First-principles data

r²SCAN predicts that spinel copper cobalt sulfide has a highest phonon energy of 51 meV.

the study of adsorption in HSE06+D4 (starting from r²SCAN+rVV10's structures) predicts that the (010) HgMg2Te3 surface [No. 9] has an adsorption energy of O by HSE06+D4 of 0.89 eV, an adsorption energy of S by HSE06+D4 of 0.15 eV and an adsorption energy of O less that of S by HSE06+D4 of 0.742 eV.

r²SCAN+rVV10 gives Ga2InCsI8 [No. 148] a field gradient Vzz (Cs) of -1.99 ×10²¹ V/m², a field gradient's asymmetry (Cs) of 0.00, a quadrupole coupling size (Cs) of 0.165 MHz, a highest NQR line (Cs) of 0.035 MHz, a field gradient Vzz (In) of -0.36 ×10²¹ V/m² and a field gradient's asymmetry (In) of 0.00.

r²SCAN with HSE06's shift gives amorphous N34H33Si33 (mass density 2.210 g cm⁻³) (remark: a learned potential made the glass; this method failed a lab check: refractive index) a refractive index at 633 nm of 1.904.